First-principles data

Compound  Functional  Remark  ε_s
melt-quenched amorphous Si77N23 (2.402 g/cm3)  DFT-r2SCAN  a learned potential made the glass  14.516
melt-quenched amorphous Si36Se33Te31  DFT-r2SCAN  a learned potential made the glass  7.971
melt-quenched amorphous Ge37As23Se40  DFT-r2SCAN  a learned potential made the glass  15.429
melt-quenched amorphous H40C35Si25 (1.999 g/cm3)  DFT-r2SCAN  a learned potential made the glass  6.617
melt-quenched amorphous 78.5SiO2–10.5La2O3–11SrO (mol%)  DFT-r2SCAN  a learned potential made the glass  7.62
melt-quenched amorphous As31Se40Te29  DFT-r2SCAN  a learned potential made the glass  18.714
melt-quenched amorphous 63.9Al2O3–36.1SrO (mol%)  DFT-r2SCAN  a learned potential made the glass  9.39
melt-quenched amorphous 71.8SiO2–28.2Al2O3 (mol%)  DFT-r2SCAN  a learned potential made the glass  5.100
melt-quenched amorphous Al0.55Si0.38Y0.07O1.271N0.279  DFT-r2SCAN  a learned potential made the glass  7.805
melt-quenched amorphous Ge32In16Se52  DFT-r2SCAN  a learned potential made the glass  21.6
melt-quenched amorphous Ge24Ga12Se64  DFT-r2SCAN  a learned potential made the glass  9.373
melt-quenched amorphous 29.2B2O3–24.6Al2O3–46.2SiO2 (mol%)  DFT-r2SCAN  a learned potential made the glass  4.409
melt-quenched amorphous Al0.51Si0.29B0.2O1.388N0.172  DFT-r2SCAN  a learned potential made the glass  6.197
amorphous Zr62Nb31Zn7 oxide  DFT-r2SCAN  a learned potential made the glass  25.004
melt-quenched amorphous 78SiO2–22Al2O3 (mol%)  DFT-r2SCAN  a learned potential made the glass  4.95
amorphous Si62C38 at 2.555 g/cm³  DFT-r2SCAN  a learned potential made the glass  15.059
melt-quenched amorphous Al0.5Hf0.5O1.407N0.229  DFT-r2SCAN  a learned potential made the glass  14.849
melt-quenched amorphous Hf0.7Mg0.22Si0.08O1.295N0.324  DFT-r2SCAN  a learned potential made the glass  17.405
amorphous Si44La24Ti17Te15 oxide  DFT-r2SCAN  a learned potential made the glass  13.326
melt-quenched amorphous 65.7Al2O3–20B2O3–4.8Li2O–9.5SiO2 (mol%)  DFT-r2SCAN  a learned potential made the glass  7.308
amorphous As43Ga21S27Se9  DFT-r2SCAN  a learned potential made the glass  12.158
melt-quenched amorphous 55In2O3–24.8WO3–20.2MgO (mol%)  DFT-r2SCAN  a learned potential made the glass  16.5
melt-quenched amorphous 64TiO2-36SiO2 (mol%)  DFT-r2SCAN  a learned potential made the glass  13.533
melt-quenched amorphous Ge20P10Se70  DFT-r2SCAN  a learned potential made the glass  8.85